Simulation summary

Q: What does r2SCAN+rVV10 give for amorphous Si53Ca23B16Y8 oxynitride with 39% N (remark: a learned potential made the glass)?
A: The mean nearest-neighbour bond distance is 1.965 angstrom and the E_form is -2.325 eV/atom.